Computed values

trigonal Hf3NbGa2N2 (P3m1) | BEEF-vdW | cell volume V 122.5 Å³ | number of formula units Z 1 | volume per atom 15.32 Å³
Co4Pt6Ni2CuAu3 (P1) | MACE-MPA-0 (machine-learned potential) | unit cell volume (Z = 1) 229.1 Å³
monoclinic GaIn4BAs6 (Cm) | r2SCANh+SOC | volume of the unit cell 588.7 Å³ | number of formula units Z 2
tetragonal SrZnSb2 (I4/mmm) | r2SCAN+rVV10 | cell volume (Z = 4) 438.9 Å³ | volume per atom 27.43 Å³
Na4Sc3PaSe8 (R-3m) | r2SCAN | unit cell volume (hexagonal axes, 48 atoms) 1147 Å³
hexagonal MoReS4 (P-6m2) | rev-vdW-DF2 | volume of the unit cell 106.0 Å³ | number of atoms in the cell 6
tetragonal MgZn4STe4 (I-4) | PBEsol | unit cell volume 536.7 Å³ | number of formula units Z 2 | volume per atom 26.84 Å³
PdCuIr4 (P4/mmm) | PBE | unit cell volume 102.3 Å³ | number of atoms in the cell 6
trigonal Ge2S2SeTe (P3m1) | r2SCAN+rVV10 | volume of the conventional unit cell 134.8 Å³ | number of formula units Z 1
rhombohedral LiSnBr3 (R3c) | r2SCAN+rVV10 | volume of the conventional unit cell (hexagonal axes) 862.5 Å³ | number of formula units Z 6 | volume per atom 28.75 Å³
tetragonal TiNb2O3 (P4/mmm) | r2SCAN+U | cell volume (Z = 1) 72.48 Å³
monoclinic IrPd3Ni (Cm) | PBEsol | volume of the unit cell (Z = 2) 136.4 Å³ | volume per atom 13.64 Å³
Al4P3Sb (Pmm2) | r2SCAN | cell volume V 180.0 Å³ | number of formula units Z 1
KIO4 (I41/a) | r2SCAN | cell volume (Z = 4) 412.1 Å³
PbSi4C3Ge2 (I-4m2) | PBE | unit cell volume 323.3 Å³ | number of formula units Z 2
rhombohedral Hf2Cu3Ga (R-3m) | r2SCAN | unit-cell volume (hexagonal axes, Z = 3) 272.6 Å³ | volume per atom 15.14 Å³
cubic Hf2MoAu (Fm-3m) | r2SCAN-L | volume of the unit cell (Z = 4) 298.7 Å³
orthorhombic BaCu2Ge2O7 (Pnma) | r2SCAN+U | unit cell volume (48 atoms) 667.7 Å³
monoclinic GaB4As5 (Cm) | r2SCAN | unit cell volume 305.1 Å³ | number of formula units Z 2
orthorhombic La4Si3 (Cmcm) | r2SCAN | cell volume 769.2 Å³ | number of formula units Z 4
CrTiVTe4 (Cm) | r2SCAN | unit cell volume 354.8 Å³ | number of atoms in the cell 14
monoclinic ordered PbZnSe1.5Te0.5 (C2) | LDA | cell volume (16 atoms) 464.6 Å³
trigonal YAl6BN8 (P3m1) | HSE06 | unit-cell volume (16 atoms) 170.4 Å³
HfTiO4 (P21/m) | PET-MAD-S 1.6 (machine-learned potential) | cell volume V (12 atoms) 129.2 Å³